DFT results

compound; space group; functional; E_f [eV atom⁻¹]
AlRuGa; Cmcm; PBEsol; -0.52